formula & symmetry & system & theory & frequency of the lowest Γ-point optical mode (negative values denote imaginary frequencies) [cm-1] \\
\hline
CaAuAs & P-6m2 & under uniaxial strain of +1.5% in the [1-100] direction & HSE06 & 44.89 \\